Ca2GaSi [Amm2]
functional: r2SCAN-L
unit-cell volume: 196.6 Å³
number of formula units Z: 2
volume per atom: 24.57 Å³

La2Pd2Sn [Immm]
functional: BEEF-vdW
unit-cell volume: 252.5 Å³
number of atoms in the cell: 10

AgScW2O8 [C2/m]
functional: hybrid DFT (HSE06)
unit-cell volume (48 atoms): 570.7 Å³

BaSnS2 [No. 166]
functional: r2SCAN+rVV10
unit-cell volume (hexagonal axes, Z = 3): 343.2 Å³
volume per atom: 28.60 Å³

Ga2SnBr8 [No. 12]
functional: optB86b-vdW
unit-cell volume: 742.7 Å³
number of formula units Z: 2

MgCdSeTe [No. 24]
functional: optPBE-vdW
unit-cell volume: 509.5 Å³
number of formula units Z: 4

Zr2TlN MAX phase
functional: DFT (r2SCAN)
unit-cell volume: 141.4 Å³
number of atoms in the cell: 8

Li4TaNb3O12 [R3]
functional: DFT (r2SCAN)
unit-cell volume (hexagonal axes): 633.6 Å³
number of atoms in the cell: 60

BeMoO4 [I-4]
functional: DFT (r2SCAN)
unit-cell volume: 229.7 Å³
number of formula units Z: 2

TiMo2In [No. 139]
functional: DFT (r2SCAN)
unit-cell volume: 1155 Å³
number of formula units Z: 16

Rb4NiAu6Si2 [No. 166]
functional: DFT (PBE)
unit-cell volume (hexagonal axes, Z = 3): 1017 Å³

ScAgO2 [No. 194]
functional: AM05
unit-cell volume (8 atoms): 109.4 Å³
volume per atom: 13.67 Å³

AlSb3S2Se4 [No. 8]
functional: hybrid DFT (HSE06)
unit-cell volume (Z = 2): 762.7 Å³

Rb3NiO2 [No. 136]
functional: SevenNet-0 (machine-learned potential)
unit-cell volume (12 atoms): 302.5 Å³

Sn3STe2 [No. 8]
functional: DFT (r2SCAN)
unit-cell volume: 366.0 Å³
number of formula units Z: 2

ScInS2 [No. 194]
functional: DFT (r2SCAN)
unit-cell volume: 180.6 Å³
number of atoms in the cell: 8